First-principles data

With PET-OMAD-S+D3(BJ) (machine-learned potential), we obtain for GaIn<sub>2</sub>AlAs<sub>4</sub> in P-42m a volume of the unit cell of 197.1 Å³ and a number of formula units Z of 1.
Calculations on NaAgIn2Se4 in Aem2 with PET-MAD-S 1.6 (machine-learned potential) yield a volume of the unit cell of 939.1 Å³, a number of formula units Z of 4 and a volume per atom of 29.35 Å³.
With vdW-DF2, we obtain for Cd<sub>3</sub>BeTe<sub>4</sub> in Amm2 a unit cell volume (16 atoms) of 563.4 Å³.
With DFT-HSE06, we obtain for marcasite-type osmium dinitride a conventional cell volume (Z = 2) of 53.33 Å³.
With DFT-PBEsol, we obtain for Al<sub>2</sub>GaAs<sub>3</sub> in C222 a unit-cell volume of 547.0 Å³, a number of formula units Z of 4 and a volume per atom of 22.79 Å³.
With DFT-HSE06, we obtain for Pt<sub>2</sub>TiHfCa in I-4m2 a volume of the unit cell of 214.3 Å³ and a number of atoms in the cell of 10.
Calculations on Mg3Ta2N4 in R-3m with DFT-r2SCAN yield a conventional cell volume (hexagonal axes) of 311.6 Å³ and a number of atoms in the cell of 27.
With HSE06+D3, we obtain for Ti<sub>6</sub>SiS<sub>14</sub> in R-3 a volume of the conventional unit cell (hexagonal axes, Z = 3) of 1239 Å³.
Calculations on ZrNa<sub>3</sub>F<sub>7</sub> in Cm with DFT-r2SCAN yield a volume of the unit cell (Z = 2) of 301.2 Å³.
Calculations on ZnSiP<sub>2</sub> (zinc silicon phosphide) in P-4m2 with PET-MAD-S 1.6 (machine-learned potential) yield a cell volume of 75.63 Å³ and a number of atoms in the cell of 4.
With DFT-r2SCAN, we obtain for Sc<sub>2</sub>GdK<sub>3</sub>O<sub>6</sub> in C2/m a unit cell volume of 351.1 Å³ and a number of formula units Z of 2.
Calculations on hexagonal close-packed rhenium with B3LYP yield a cell volume (2 atoms) of 30.10 Å³.
With DFT-r2SCAN, we obtain for NiCa<sub>4</sub>S<sub>6</sub> in R-3c a volume of the unit cell (hexagonal axes) of 1388 Å³ and a number of formula units Z of 6.
With DFT-HSE06, we obtain for double perovskite tricalcium tungstate a unit-cell volume of 256.6 Å³, a number of formula units Z of 2 and a volume per atom of 12.83 Å³.
Calculations on Ca2NBr in R-3m with SevenNet-0 (machine-learned potential) yield a unit-cell volume (hexagonal axes, Z = 3) of 249.2 Å³.
With r²SCAN+D4, we obtain for SiTe in Cmc21 a volume of the conventional unit cell (Z = 4) of 231.4 Å³.
With DFT-r2SCAN, we obtain for InYGe<sub>2</sub>O<sub>7</sub> in C2 a volume of the unit cell of 295.1 Å³, a number of formula units Z of 2 and a volume per atom of 13.41 Å³.
With DFT-PBEsol, we obtain for La<sub>4</sub>Sr<sub>3</sub> in Cm a unit cell volume of 564.9 Å³ and a number of formula units Z of 2.
Calculations on GaY in Cmcm with DFT-PBEsol yield a volume of the unit cell (Z = 4) of 185.3 Å³.
Calculations on GaAuBa in P6<sub>3</sub>/mmc with DFT-r2SCAN yield a volume of the conventional unit cell (6 atoms) of 171.3 Å³ and a volume per atom of 28.55 Å³.
Calculations on PtIrSi in Pnma with DFT-r2SCAN yield a volume of the conventional unit cell of 179.3 Å³, a number of formula units Z of 4 and a volume per atom of 14.94 Å³.
With DFT-PBE, we obtain for NiAs-type chromium antimonide in P6<sub>3</sub>/mmc a cell volume V of 81.93 Å³ and a number of atoms in the cell of 4.
Calculations on SiBO<sub>3</sub>Cl in P-3 with r²SCAN+rVV10 yield a cell volume V of 204.4 Å³ and a number of formula units Z of 2.
With r²SCAN+rVV10, we obtain for Ga<sub>3</sub>Cs<sub>4</sub>BTe<sub>8</sub> in Cc a unit-cell volume (Z = 4) of 2387 Å³.
With DFT (LDA), we obtain for MoSeTe in R3m a unit cell volume (hexagonal axes) of 197.4 Å³, a number of formula units Z of 3 and a volume per atom of 21.93 Å³.
Calculations on CrScF<sub>6</sub> in P2<sub>1</sub>/c with r²SCAN+U yield a cell volume V of 220.5 Å³, a number of formula units Z of 2 and a volume per atom of 13.78 Å³.
With DFT-r2SCAN, we obtain for Ca<sub>2</sub>SiSe<sub>2</sub>S<sub>2</sub> in Cc a cell volume V of 687.5 Å³ and a number of formula units Z of 4.
Calculations on CdZn<sub>3</sub>Au<sub>2</sub>Pd<sub>6</sub> in I4mm with DFT-PBEsol yield a unit cell volume of 356.5 Å³ and a number of atoms in the cell of 24.
Calculations on Cr<sub>5</sub>GaSe<sub>8</sub> in F-43m with DFT-r2SCAN yield a unit cell volume of 1195 Å³ and a number of atoms in the cell of 56.
With DFT-r2SCAN, we obtain for Zr<sub>5</sub>C<sub>4</sub>O in C2/m a volume of the unit cell of 258.2 Å³ and a number of formula units Z of 2.
Calculations on RhCuAgO<sub>4</sub> in Imma with r²SCAN+U yield a conventional cell volume (28 atoms) of 335.2 Å³.
Calculations on BeMgSe<sub>2</sub> in I-42d with SG4 yield a unit cell volume of 334.5 Å³ and a number of atoms in the cell of 16.